Calculated properties

## monoclinic Y2ZnO4 (space group C2/m), Mg_Y center, Wyckoff 4i, x = 0.11, y = 0, z = 0.45, growth conditions giving the defect its lowest formation energy
r2SCAN with HSE06 band edges results
formation energy with Fermi level in mid gap: 0.68 eV

## Zn2SnSiAs4 (space group I-4), P on Si's site, in the growth that favours it most
r2SCAN with HSE06 band edges results
formation energy with Fermi level in mid gap: 1.05 eV

## SrBi6O4(PO4)4 (space group P-1), F on O's site, site 2i at 0.32 0.91 0.9, in the growth that favours it most
r2SCAN with HSE06 band edges results
remark: further charges may be stable
formation energy with Fermi level in mid gap: 0.05 eV

## Rb2WO4 (space group C2/m), Cl on O's site, site 8j at 0.14 0.27 0.08, in the growth that favours it most
r2SCAN with HSE06 band edges results
remark: further charges may be stable
formation energy with Fermi level in mid gap: 1.78 eV

## tetragonal Ta9VO25 (space group I-4), Ti_Ta center, 8g position, fractional coordinates 0.12, 0.68, 1.0, growth environment where the defect forms most readily
r2SCAN with HSE06 band edges results
formation energy with Fermi level in mid gap: 0.75 eV

## monoclinic CuBSeS (space group Cc), N_Se center, defect formation energy minimized over growth conditions
r2SCAN with HSE06 band edges results
formation energy with Fermi level in mid gap: 2.15 eV

## orthorhombic Au2O(SeO3)2 (space group Pba2), Cu_i center, in equilibrium with the host's decomposition products
r2SCAN+rVV10 with HSE06 band edges results
remark: further charges may be stable
formation energy with Fermi level in mid gap: 1.68 eV

## orthorhombic ordered Cd0.75Zn0.25O (space group Pmn21), O_i center, defect formation energy minimized over growth conditions
r2SCAN with HSE06 band edges results
formation energy with Fermi level in mid gap: 2.48 eV